Calculated properties

Calculations on PrAu3Al7 (R-3c) with r2SCAN (remark: 4f levels left out) yield a distance to the convex hull of 19 meV atom⁻¹, a density of states at the Fermi level of 0.18 per eV per atom, a Sommerfeld constant without mass enhancement of 4.6 mJ/(mol K²), a crystallographic density D_x of 7.59 g cm⁻³ and a formation energy with SOC of -0.565 eV atom⁻¹.

Calculations on Sc3NS2 (Immm) with r2SCAN yield a distance to the convex hull of 105 meV atom⁻¹, an E_coh of 5.83 eV atom⁻¹, a density of states at the Fermi level of 0.40 per eV per atom, a Sommerfeld constant without mass enhancement of 5.70 mJ/(mol K²) and a crystallographic density D_x of 3.79 g cm⁻³.

Calculations on Pd3P (Pnma) with PBEsol, harmonic yield an upper bound over lower bound of the lowest phononic bandgap from DFT-PBEsol (taken as 1 without a gap) of 1.3, a PBEsol zero-point energy of 32.4 meV atom⁻¹ and a S_vib (298 K, PBEsol) of 138.8 J/(mol K).

With r2SCAN, we obtain for ScNi12Sn3 (P4/mmm) a distance to the convex hull of 23 meV atom⁻¹, an E_coh of 4.54 eV atom⁻¹, a density of states at the Fermi level of 0.58 per eV per atom, a Sommerfeld constant without mass enhancement of 21.9 mJ/(mol K²), a crystallographic density D_x of 9.17 g cm⁻³ and a formation energy with SOC of -0.186 eV atom⁻¹.

Calculations on W0.51Zr0.13B0.36 metallic glass with r2SCAN (remark: a learned potential made the glass) yield a density of states at the Fermi level of 0.43 per eV per atom and a bare Sommerfeld coefficient of 1.2 ×10⁻⁴ k_B/K per atom.

With r2SCAN, we obtain for Mg2Pt3In2 (R-3m) a distance to the convex hull of 72 meV atom⁻¹, an E_coh of 4.32 eV atom⁻¹, a density of states at the Fermi level of 0.23 per eV per atom, a Sommerfeld constant without mass enhancement of 3.85 mJ/(mol K²), a crystallographic density D_x of 11.11 g cm⁻³ and a formation energy with SOC of -0.675 eV atom⁻¹.

Calculations on Hf2ZrIrN (Cmcm) with r²SCAN, harmonic yield a r2SCAN first phonon gap ω_top/ω_bottom (no gap = 1) of 1.07, a zero-point energy E_ZP from r2SCAN phonons of 37.9 meV atom⁻¹ and a r²SCAN-calculated S_vib at 298 K of 157.5 J/(mol K).

With r2SCAN, we obtain for Sr2GaNbO6 (I4/m) a C_v(50 K) of 35 J/(mol K), a C_v(100 K) of 93 J/(mol K), a C_v(200 K) of 165 J/(mol K), a C_v(298 K) of 199 J/(mol K), a C_v(600 K) of 234 J/(mol K) and a C_v(1000 K) of 244 J/(mol K).

With PET-OMAD-S (machine-learned potential), we obtain for WRh (P4/mmm) a min. optical phonon freq. at Γ (imag. as negative) of 136.4 1/cm, an average linear thermal expansion coefficient at room temperature of 7.935 ppm/°C, an in-plane (⊥ c) coefficient of linear thermal expansion at room temperature of 8.096 ppm/°C, a c-axis coefficient of thermal expansion (CTE) at room temperature of 7.614 ppm/°C, a Grüneisen γ(300 K) of 2.380 and a C_p at room temperature of 48.42 J/(mol K).

With PBEsol+DMFT, we obtain for Sr2NiPt3SiGe3 (P-4m2) a γ of 13.17 mJ/(mol K²).

With PET-OMAD-S (machine-learned potential), we obtain for MgSnP2 (I-42d) an average linear thermal expansion coefficient at room temperature of 3.896 ppm/°C, a Grüneisen γ(300 K) of 0.460, a C_p at room temperature of 88.92 J/(mol K) and an entropy at 298.15 K of 114.92 J/(mol K).

Calculations on C2H4O2N2 (P2_1/c) with r²SCAN+rVV10 yield a S_vib at 50 K of 11 J/(mol K), a S_vib at 100 K of 36 J/(mol K), a S_vib at 200 K of 80 J/(mol K), a S_vib at 298 K of 115 J/(mol K), a S_vib at 600 K of 203 J/(mol K) and a S_vib at 1000 K of 293 J/(mol K).

Calculations on CdC4N2H4Cl2 (C2/m) with r²SCAN+rVV10 yield a C_v(50 K) of 47 J/(mol K), a C_v(100 K) of 91 J/(mol K), a C_v(200 K) of 129 J/(mol K), a C_v(298 K) of 157 J/(mol K), a C_v(600 K) of 225 J/(mol K) and a C_v(1000 K) of 268 J/(mol K).

Calculations on Be7SiN6 (Pmm2) with r²SCAN, harmonic, at constant volume yield a harmonic vibrational heat capacity at 298 K calculated with r2SCAN of 175 J/(mol K).

Calculations on Ni13In9:Zn (4 Zn_In per 9 In sites) with r2SCAN (remark: it fails the test of stability) yield a volume change vs. the unreacted elements of -10.4 %, a formation energy relative to the pure elements of -0.118 eV/atom and an energy above competing phases of 0.076 eV/atom.

Calculations on Zr2RuCo (R-3m) with PBEsol+DMFT (remark: not the ground state) yield a γ of 17.952 mJ/(mol K²).

Calculations on W2RuPt9 (P4/mmm) with PBEsol+DMFT yield a γ of 33.42 mJ/(mol K²).

Calculations on AlB2-type vanadium diboride (VB2) (P6/mmm) with PBEsol+DMFT yield a γ of 3.552 mJ/(mol K²). Measurements on it find a Sommerfeld coefficient of 4.83 mJ/(mol K²).

With PBEsol, we obtain for ZrSnO4 (P21/c) a min. optical phonon freq. at Γ (imag. as negative) of 89.35 1/cm, an average linear thermal expansion coefficient at room temperature of 2.690 ppm/°C, a Grüneisen γ(300 K) of 0.622, a C_p at room temperature of 115.62 J/(mol K) and an entropy at 298.15 K of 114.72 J/(mol K).

Calculations on La2Mg2In3 (Cmcm) with r2SCAN yield a distance to the convex hull of 9 meV atom⁻¹, an E_coh of 3.19 eV atom⁻¹, a density of states at the Fermi level of 0.34 per eV per atom, a Sommerfeld constant without mass enhancement of 5.60 mJ/(mol K²) and a crystallographic density D_x of 5.66 g cm⁻³.

Calculations on FeCrO3 (R-3) with r²SCAN+U yield a S_vib at 50 K of 2.0 J/(mol K), a S_vib at 100 K of 12.0 J/(mol K), a S_vib at 200 K of 44.5 J/(mol K), a S_vib at 298 K of 76.5 J/(mol K), a S_vib at 600 K of 150.0 J/(mol K) and a S_vib at 1000 K of 210.5 J/(mol K).

With r²SCAN+U, we obtain for FeF3 (Fd-3m) a S_vib at 50 K of 6.8 J/(mol K), a S_vib at 100 K of 24.0 J/(mol K), a S_vib at 200 K of 61.2 J/(mol K), a S_vib at 298 K of 91.6 J/(mol K), a S_vib at 600 K of 154.4 J/(mol K) and a S_vib at 1000 K of 203.6 J/(mol K). Measurements on FeF3 (R-3c) find a standard entropy of 98.4 J/(mol K) (298 K).

Calculations on cubic tin dioxide (SnO2) (Pa-3) with r2SCAN yield a min. optical phonon freq. at Γ (imag. as negative) of 109.8 1/cm, an average linear thermal expansion coefficient at room temperature of 4.645 ppm/°C, a Grüneisen γ(300 K) of 1.156, a C_p at room temperature of 55.65 J/(mol K) and an entropy at 298.15 K of 52.38 J/(mol K). Measurements on SnO2 (P42/mnm) find a Grüneisen parameter of 0.88 and a standard entropy of 49 J/(mol K) (298 K). Measurements on SnO2 (cassiterite, P42/mnm) find a heat capacity of 52.59 J/(mol K) (298 K). Measurements on SnO2 (phase not stated) find a linear thermal expansion coefficient of 4 10⁻⁶/K (approximate, below 300 C).

Calculations on Ag2Br4Cl (C2/m) with r²SCAN+rVV10 yield a distance to the convex hull of 37 meV atom⁻¹, an E_coh of 2.23 eV atom⁻¹, a density of states at the Fermi level of 0.26 per eV per atom, a Sommerfeld constant without mass enhancement of 4.34 mJ/(mol K²) and a crystallographic density D_x of 4.91 g cm⁻³.

Calculations on TaNbCrMn (P4mm) with r2SCAN yield a distance to the convex hull of 96 meV atom⁻¹, an E_coh of 5.25 eV atom⁻¹, a density of states at the Fermi level of 0.46 per eV per atom, a Sommerfeld constant without mass enhancement of 4.40 mJ/(mol K²), a crystallographic density D_x of 10.9 g cm⁻³ and a formation energy with SOC of 0.024 eV atom⁻¹.

With r2SCAN, we obtain for Nb10Ga6C (P-31m) a S_vib at 50 K of 32 J/(mol K), a S_vib at 100 K of 141 J/(mol K), a S_vib at 200 K of 347 J/(mol K), a S_vib at 298 K of 495 J/(mol K), a S_vib at 600 K of 777 J/(mol K) and a S_vib at 1000 K of 991 J/(mol K).

Calculations on Na3MnSn3Se8 (R-3m) with r²SCAN+rVV10 yield a distance to the convex hull of 38 meV atom⁻¹, an E_coh of 3.37 eV atom⁻¹, a density of states at the Fermi level of 0.27 per eV per atom, a Sommerfeld constant without mass enhancement of 9.6 mJ/(mol K²), a crystallographic density D_x of 4.96 g cm⁻³ and a formation energy with SOC of -0.773 eV atom⁻¹.

Calculations on In4PAs2Sb (P-4m2) with PBEsol yield a min. optical phonon freq. at Γ (imag. as negative) of 34.99 1/cm, an average linear thermal expansion coefficient at room temperature of 5.135 ppm/°C, a Grüneisen γ(300 K) of 0.614, a C_p at room temperature of 189.76 J/(mol K) and an entropy at 298.15 K of 311.36 J/(mol K).

Calculations on Rb2AgCuCl6 (I4/mmm) with r²SCAN+rVV10 yield a distance to the convex hull of 0.0 meV atom⁻¹, an E_coh of 3.09 eV atom⁻¹, a density of states at the Fermi level of 0.18 per eV per atom, a Sommerfeld constant without mass enhancement of 4.3 mJ/(mol K²) and a crystallographic density D_x of 3.78 g cm⁻³.

Calculations on Zn2GaTe4 (I-42m) with r²SCAN+rVV10 yield a distance to the convex hull of 90 meV atom⁻¹, an E_coh of 2.71 eV atom⁻¹, a density of states at the Fermi level of 0.54 per eV per atom, a Sommerfeld constant without mass enhancement of 8.89 mJ/(mol K²), a crystallographic density D_x of 5.77 g cm⁻³ and a formation energy with SOC of -0.363 eV atom⁻¹.

Calculations on MoRuGe (P-6m2) with PBEsol+DMFT yield a γ of 2.631 mJ/(mol K²).

With r2SCAN, we obtain for TiFeC (P-62m) a distance to the convex hull of 260 meV atom⁻¹, an E_coh of 6.05 eV atom⁻¹, a density of states at the Fermi level of 0.44 per eV per atom, a Sommerfeld constant without mass enhancement of 3.12 mJ/(mol K²) and a crystallographic density D_x of 6.69 g cm⁻³.